First-principles data

Within RPBE, orthorhombic Mg2Cd [#63] is found to have a volume of 22.1 Å³/atom. Within r²SCAN+U, triclinic NiRhF8 [#2] is found to have a largest atomic moment of 0.99 μB, a magnetisation of 0.10 T and a lead of parallel spins over the best other order of -8 meV per magnetic atom. Within r²SCAN, hexagonal Sc2Re3Os [#194] is found to have a formation energy of -0.40 eV/atom. Within an independent-particle absorption spectrum (r²SCAN+rVV10, shifted to G0W0's gap), orthorhombic BaNb2Te4 [#25] (remark: on G0W0's gap) is found to have an absorption coefficient at 1064 nm of 10.39 per μm, a birefringence at 1064 nm of 1.348 and a refractive index at 1064 nm of 4.38. Within DFT-LDA, monoclinic Cu3AlRh2O6 [#12] is found to have a volume of 10.7 Å³/atom. Within r²SCAN+U, tetragonal Ni2CrF6 [#136] is found to have a density of 4.50 g/cm³ and an energy above competing phases of 97 meV/atom. Within r²SCAN+U, Ba2MnSbO6 [I4/mmm] is found to have a volume of 13.5 Å³/atom. Within r²SCAN, orthorhombic CrNiP4 [#18] (no spin) is found to have a formation energy of -0.28 eV/atom.